Calculated properties

RPBE predicts that hexagonal silver oxide has a cell volume of 46.90 Å³, a number of atoms in the cell of 3 and a volume per atom of 15.63 Å³. PET-OMat-S (machine-learned potential) predicts that RuNi₅Al₆ (#65) has a unit cell volume of 295.4 Å³ and a number of formula units Z of 2. LDA gives AuI (P42/ncm) a unit cell volume of 233.7 Å³ and a number of formula units Z of 4. LAK predicts that YRu₆P₄ (#187) has a volume of the unit cell (Z = 1) of 157.9 Å³. r2SCANh predicts that CaTa₂O₆ (calcium metatantalate) (#162) has a conventional cell volume (Z = 1) of 119.2 Å³. r2SCAN predicts that LiRhZnSi (F-43m) has a unit cell volume (16 atoms) of 203.7 Å³. r2SCAN predicts that MgMn₄Se₂Te₃ (#119) has a conventional cell volume (20 atoms) of 596.9 Å³. r2SCAN+SOC gives La₄RuCu₃ (#25) a unit-cell volume of 197.4 Å³ and a number of atoms in the cell of 8. vdW-DF-cx predicts that LaNiC2 (Amm2) has a unit cell volume (Z = 2) of 108.8 Å³. GFN1-xTB (tight binding) predicts that Ga₇AlSb₂As₆ (#146) has a unit-cell volume (hexagonal axes) of 1089 Å³ and a number of formula units Z of 3. PBEsol gives MnP-type iridium monosilicide (#62) a conventional cell volume of 111.8 Å³, a number of atoms in the cell of 8 and a volume per atom of 13.97 Å³. PBEsol gives CoNiGe₂ (#26) a conventional cell volume of 103.2 Å³ and a number of atoms in the cell of 8.